compound  space group  functional  result
La2YSc  C2/m  r2SCAN meta-GGA  η_Q(Sc) 0.40
BaCa3F8  Pm-3m, no. 221  r2SCAN meta-GGA  η_Q(F) 0.00
LaScSn  P4/nmm, no. 129  r2SCAN meta-GGA  η_Q(Sn) 0.00
Ru2TiV  P4/mmm, no. 123  r2SCAN meta-GGA  η_Q(Ru) 0.14; magnitude of C_Q(Ru) 22.3 MHz; highest-frequency Ru NQR line 6.68 MHz
YCu3Rh4O12  Im-3  r²SCAN+U  η_Q(Rh) 0.00; V_zz(O) 8.35 ×10²¹ V/m²; η_Q(O) 0.79; magnitude of C_Q(O) 5.17 MHz; highest-frequency O NQR line 1.42 MHz
potassium closo-hexaborate (K2B6H6)  Fm-3m, no. 225  r2SCAN meta-GGA  η_Q(H) 0.00; magnitude of C_Q(H) 0.134 MHz; highest-frequency H NQR line 0.100 MHz
AgBiAuSe3  P21/m  r²SCAN+rVV10  η_Q(Ag) 0.27; V_zz(Bi) -11.2 ×10²¹ V/m²; magnitude of C_Q(Bi) 114 MHz; highest-frequency Bi NQR line 19.0 MHz
HfPdPt2  P4/mmm, no. 123  r2SCAN meta-GGA  η_Q(Hf) 0.00; V_zz(Pd) -6.67 ×10²¹ V/m²; η_Q(Pd) 0.00
MgScSe2  R-3m  r2SCAN meta-GGA  η_Q(Se) 0.00
CrPtRuW  Pmmm, no. 47  r2SCAN meta-GGA  η_Q(W) 0.67; V_zz(Cr) -0.93 ×10²¹ V/m²; η_Q(Cr) 0.04; magnitude of C_Q(Cr) 3.37 MHz; highest-frequency Cr NQR line 1.69 MHz
Pt3Ta2Zn  P4/mmm, no. 123  r2SCAN meta-GGA  η_Q(Ta) 0.00